Calculated properties

crystal	space group	case	method	remark	result	experimental value
SrSiTeO6	P312	-	r2SCAN shifted to the HSE06 gap	-	onset of direct absorption at 1 per μm 5.72 eV; calculated onset above band gap 0.30 eV; onset of direct absorption at 10 per μm 6.11 eV; direct absorption at 589 nm 0.00 per μm; efficiency of an ideal solar cell 0.5 μm thick by direct absorption 0.0 %	-
intermetallic TiVGa(11-24) surface	P6_3/mmc, hexagonal	-	DFT-PBEsol	-	surface energy 2.4 J/m²	-
Ir3Si4(100) [Pnma]/indium monosulfide (101) [Pnnm]	-	-	r2SCAN+rVV10	this method failed a lab check: work of separation	work of separation 1.75 J/m²	-
intermetallic Co3Zn5	Cmmm, orthorhombic	-	r2SCAN + spin-orbit coupling	-	spin magnetisation 0.54 T	-
Cd2OSe	I-42d, tetragonal	free carriers (electrons)	HSE06 + spin-orbit coupling	-	Seebeck coefficient at 900 K (doping 1e+18 per cm³) -350 μV/K; Seebeck coefficient at 900 K (doping 1e+19 per cm³) -180 μV/K; Seebeck coefficient at 900 K (doping 1e+20 per cm³) -63 μV/K	-
manganese sulfide (MnS)	I-4m2, tetragonal	-	r2SCAN+SOC	-	hole mass (harmonic mean over directions) 1.373 m_e; largest spin moment on one atom 4.285 μB; largest orbital moment on one atom, in size 0.001 μB	MnS (α, Fm-3m): ordered moment 5 μB (for Mn, low temperature, neutron diffraction)
rubidium cobalt chromium selenide (Rb2CoCrSe4)	Fddd, orthorhombic	-	r2SCAN+rVV10	-	calculated least direct gap 0.39 eV	-
Rb2Li2BaF7	I4/mmm	-	DFT (r2SCAN)	-	Curie temperature 75 K; mean field temperature 110 K; Curie Weiss temperature 102 K; magnon bandwidth 743 meV	-
barium calcium bromide (BaCa2Br6)	P-31m, trigonal	+2.4% uniaxial strain along [0001]	hybrid DFT (HSE06)	-	lowest optical phonon at the zone centre (negative if imaginary) 31.04 cm⁻¹	-
strontium metaborate (SrB2O4)	Pbcn, orthorhombic	Cl-for-O substitution (ClO), site 8d at 0.09 0.24 0.59	r2SCAN with HSE06 band edges	-	zero phonon line (hole capture at charge -1) 4.17 eV; relaxation energy (hole capture at charge -1) 2.09 eV; mean phonon energy (hole capture at charge -1) 92 meV; emission peak if radiative (hole capture at charge -1) 2.08 eV; emission width at 300 K (hole capture at charge -1) 1.06 eV	-
scandium manganese rhodium germanide (Sc3Mn2RhGe3)	Amm2, orthorhombic	-	DFT (r2SCAN)	-	mean Bader basin volume (Sc) 11.3 Å³; mean Bader basin volume (Mn) 14.8 Å³; mean Bader basin volume (Rh) 20.8 Å³; mean Bader basin volume (Ge) 23.1 Å³	-
Sc4NiAu2Zn	R-3m	-	DFT (r2SCAN)	-	states at Fermi level with spin-orbit coupling 0.56 per eV per atom	-